{"formula": "PbVO3", "sg": "P4mm", "case": "-0.8% biaxial strain in the (110) plane", "xc": "PET-OMat-S (machine-learned potential)", "elastic strain energy [meV per atom]": 0.739, "avg. in-plane stress (+ = tension) [GPa]": -1.056}
{"formula": "EuMg2F6", "sg": "P4/mmm", "xc": "r²SCAN+U, with Eu²⁺ and U = 5 eV", "position of the lowest unoccupied 4f level (r2SCAN+U) [eV]": 14.8, "r2SCAN+U energy of the highest occupied 4f state [eV]": 3.9}